| compound | symmetry | theory | result | observed |
|---|---|---|---|---|
| CaCu5-type LaNi5 | - | optB88-vdW | elastic constant C33 259 GPa; elastic constant C44 60.2 GPa; elastic constant C66 46.0 GPa | C33 = 230 GPa (hexagonal), C44 = 59.9 GPa (hexagonal) |
| NaAuSn | Pnma | r2SCAN | bulk modulus 51 GPa | - |